Computed values

Within r²SCAN, the (20-25) surface of Mg2Ni3Ga [R-3m] (no spin) is found to have a surface energy per unit area of 1.79 J/m^2.

Ba2Fe3B5 [C2, no. 5] was studied in r²SCAN, where its principal component of the electric field gradient at the barium site equals -23.5 ×10²¹ V/m², its barium electric field gradient (EFG) asymmetry parameter equals 0.14, its magnitude of the Ba quadrupole coupling constant equals 134 MHz and its frequency of the uppermost Ba NQR line equals 67.2 MHz.

Interstitial O in CaSnO3 [R-3] was studied in r2SCAN with HSE06 band edges (remark: further charges may be stable), where its ZPL for capture of a valence-band hole (initial charge state -1) equals 3.23 eV, its relaxation energy for hole capture in charge state -1 equals 2.23 eV, its emission maximum assuming radiative hole capture by a center of charge -1 equals 1.00 eV and its PL band width W(300 K) for hole capture by the -1 state equals 0.84 eV.

C19H19NS [P2_1, no. 4] was studied in r2SCAN+rVV10 shifted to the HSE06 gap, where its n(0) equals 1.79, its ε_∞ equals 3.21, its refractive index at 589 nm equals 1.84, its Δn (long-wavelength limit) equals 0.222, its birefringence Δn at 589 nm equals 0.261 and its Abbe value equals 20.